## orthorhombic HfO2 (hafnium dioxide) (space group No. 29), n-type conduction
PBEsol on HSE06 bands + SOC results
drift mobility at 300 K: 8.7 cm²/(V s)
weighted mobility at 300 K: 77 cm²/(V s)
diffusion coefficient at 300 K: 0.22 cm²/s
momentum relaxation time at 300 K: 10 fs
acoustic branches share of resistance to nearest 5 percent: 10
conductivity mass at 300 K: 2.1 m_e

## tetragonal Sr3BiSe4 (space group No. 139)
r2SCAN+rVV10 results
interband ε2 (3 eV): 0.98
interband ε2 (5 eV): 4.6

## cubic IrInSn (space group No. 216)
DFT (r2SCAN) results
electrons per atom (filled shells, Ir 5d): 8.3
band centre from the Fermi level (filled shells, Ir 5d): -2.59 eV
electrons per atom (filled shells, In 5s): 1.1
band centre from the Fermi level (filled shells, In 5s): -6.15 eV
electrons per atom (filled shells, In 5p): 1.9
band centre from the Fermi level (filled shells, In 5p): -4.00 eV

## monoclinic NaLiSrBr4 (space group No. 8)
DFT (PBEsol) results
remark: doubtful: the cell and its end members may not have kept one structure
energy of mixing from Li2SrBr4 and Na2SrBr4 in the C2/m structure: 9.006 meV/atom

## M-type lutetium orthotantalate (space group No. 15), point defect Lu(Ta), growth conditions most conducive to defect formation
r2SCAN with HSE06 band edges results
remark: further charges may be stable
formation energy with Fermi level in mid gap: 0.25 eV

## rhombohedral NiAl2GeO6 (space group No. 146)
r2SCAN+U results
formation energy: -2.5 eV per atom

## tetragonal Ba3ZnON2 (space group No. 123), point defect C(O)
r2SCAN with HSE06 band edges results
remark: further charges may be stable
unpaired electrons (charge 0): 2
unpaired electrons (charge -1): 1

## junction between SrTiO3 and AgNbO3, (001) orientation, at the in-plane lattice constant of SrTiO3
a dielectric-dependent hybrid + SOC results
hole barrier from the first layer into the second: -0.602 eV
calculated first layer's gap: 3.447 eV
calculated second layer's gap: 2.178 eV

## orthorhombic TiNb2S4 (space group No. 51)
r2SCAN+rVV10 results
magnetic moment: 0.0 μB per atom

## monoclinic Ba5SnTe6 (space group No. 12), point defect In(Sn)
hybrid DFT (HSE06) results
remark: further charges may be stable
transition level above valence band (+1/-1): 0.91 eV
transition level below conduction band (+1/-1): 1.39 eV

## orthorhombic YbGa2Se4 (space group No. 66)
r2SCAN+rVV10 results
mean Bader charge (Yb): 1.56 e
mean Bader charge (Ga): 1.06 e
mean Bader charge (Se): -0.92 e

## tetragonal Sr2MgIn4Ga3 (space group No. 115)
DFT (r2SCAN) results
permittivity at 633 nm (ε1): -3.1
permittivity at 633 nm (ε2): 30

## antiperovskite Lu3AlC
DFT (r2SCAN) results
permittivity at 633 nm (ε1): 11
permittivity at 633 nm (ε2): 13

## hexagonal Ca3PtSn3Bi2 (space group No. 189)
r2SCAN+rVV10 results
volume: 27 Å³ per atom

## orthorhombic Mo3CAs (space group No. 63)
r2SCAN+SOC results
density of states within about 0.2 eV of the Fermi level: 0.710 states/eV per atom

## rhombohedral CrPb3SeTe3 (space group No. 160)
DFT (PBEsol) results
density of states within about 0.2 eV of the Fermi level: 0.382 states/eV per atom
spin polarisation near the Fermi level: 84.30 %
largest spin moment on one atom: 3.689 μB

## Ag10Si3S11 (space group P-1), Cr on Ag's site, site 2i at 0.01 0.27 0.31
r2SCAN with HSE06 band edges results
emission width at 300 K (hole capture at charge 0): 0.29 eV

## orthorhombic BaCdO2 (space group No. 62)
r2SCAN + SOC results
r2SCAN gap with the coupling: 1.47 eV

## Ba2UTe4 (space group Pbam)
r2SCAN+rVV10 results
magnetic moment: 0.0 μB per atom

## monoclinic ordered GeTe0.75Se0.25 (space group No. 13), (010) slab, Te termination above Se, from the bulk band edges
r2SCAN+rVV10 results
surface ionization energy: 4.5 eV

## monoclinic K5Y2Si4O13F (space group No. 11), point defect P(Si), Wyckoff 2e, x = 0.21, y = 0.25, z = 0.08
hybrid DFT (HSE06) results
transition level above valence band (+1/-1): 4.77 eV
transition level below conduction band (+1/-1): 1.41 eV

## monoclinic Ag2CdGeTe3Se (space group No. 8)
DFT (r2SCAN) results
density: 5.832 g/cm³
mean distance to the nearest neighbour: 2.585 Å
lattice constant a: 8.777 Å
lattice constant b: 8.894 Å
lattice constant c: 7.629 Å
β of the conventional cell: 124.4 °

## orthorhombic CuYS2 (space group No. 62)
DFT (PBEsol) results
lowest optical phonon at the zone centre (negative if imaginary): 33.16 cm⁻¹
mean lattice thermal conductivity at 300 K: 3.448 W/(m K)
mean lattice thermal conductivity at 300 K with a single isotope of each element: 3.459 W/(m K)

## Rb2Np3ZrO12 (space group R-3m)
r2SCAN+U results
nearest neighbours (Np–O): 1.98 Å
nearest neighbours (Zr–O): 2.09 Å
nearest neighbours (Rb–O): 3.37 Å

## tetragonal Ag5Sn2 (space group No. 123)
DFT (PBEsol) results
formation energy: 0.0 eV per atom

## cubic SnBi3 (space group No. 229)
r2SCAN+rVV10 results
magnetic moment: 0.0 μB per atom

## P63/mmc LiO(10-10) on Pnma Ca2Ge(001)
r2SCAN+rVV10 results
work of separation: 2.13 J/m²
shortest distance across: 1.93 Å
interface dipole: -0.33 eV

## rutile titania, Mg(Ti)–Mg(Ti)
hybrid DFT (HSE06) results
remark: sensitive to the host's soft mode; the host may rearrange around Mg_Ti–Mg_Ti(0)
net spin moment (charge 0): 0 μB

## rhombohedral Ca3V2O8 (tricalcium divanadate) (space group No. 166), mobile holes (h⁺)
r2SCAN + SOC results
Seebeck coefficient at 300 K (doping 1e+18 per cm³): 670 μV/K
Seebeck coefficient at 300 K (doping 1e+19 per cm³): 473 μV/K
Seebeck coefficient at 300 K (doping 1e+20 per cm³): 280 μV/K
Seebeck coefficient at 300 K (doping 1e+21 per cm³): 134 μV/K

## monoclinic RbTlGe2Cl6 (space group No. 15)
r2SCAN+rVV10 results
field gradient Vzz (Rb): -2.72 ×10²¹ V/m²
field gradient's asymmetry (Rb): 0.61
quadrupole coupling size (Rb): 8.78 MHz
highest NQR line (Rb): 4.65 MHz
field gradient Vzz (Tl): 3.89 ×10²¹ V/m²
field gradient's asymmetry (Tl): 0.26

## tetragonal Sc5Si2Te (space group No. 140)
DFT (r2SCAN) results
states at the Fermi level: 0.74 per eV per atom

## Cs2Ag2Cd (space group R-3m)
r2SCAN+rVV10 results
formation energy: 0.0 eV per atom